Simulation summary

HSE run on high-temperature monoclinic bismuth phosphate finished: unit-cell volume = 166.6 Å³, number of formula units Z = 2
r²SCAN run on Y-Mg-Al compound Y4MgAl12 (Im-3m, cubic) finished: volume of the conventional unit cell = 677.6 Å³, number of formula units Z = 2
HSE run on Ca5Ge3O11 (C2/m, monoclinic) finished: unit cell volume (Z = 4) = 1049 Å³, volume per atom = 13.80 Å³
MACE-MPA-0 (machine-learned potential) run on barium ruthenium niobium oxide Ba2RuNbO6 (P4/mmm, tetragonal) finished: cell volume (Z = 1) = 140.4 Å³, volume per atom = 14.04 Å³
r²SCAN run on platinum iridium silicide Pt3IrSi2 (Cm, monoclinic) finished: unit-cell volume (12 atoms) = 181.4 Å³
r²SCAN run on copper magnesium rhodium sulfide Cu2MgRh4S8 (R-3m, rhombohedral) finished: cell volume (hexagonal axes) = 743.4 Å³, number of atoms in the cell = 45, volume per atom = 16.52 Å³
r²SCAN run on silver nickel oxide Ag2NiO2 (C2/m, monoclinic) finished: unit cell volume (10 atoms) = 124.8 Å³
DFT-LDA run on GaBSi4P2 (I-4, tetragonal) finished: unit cell volume = 275.5 Å³, number of atoms in the cell = 16
HSE run on CdAt2 (I-42d, tetragonal) finished: unit cell volume = 586.7 Å³, number of atoms in the cell = 12, volume per atom = 48.89 Å³
vdW-DF3-opt2 run on CrTa9Nb2S6 (Pma2) finished: volume of the unit cell (Z = 2) = 612.0 Å³
HSE run on CuAgIn4 (P4/mmm) finished: volume of the conventional unit cell (Z = 1) = 137.0 Å³, volume per atom = 22.83 Å³
GGA-PBEsol run on zircon-type yttrium orthovanadate finished: cell volume (24 atoms) = 315.2 Å³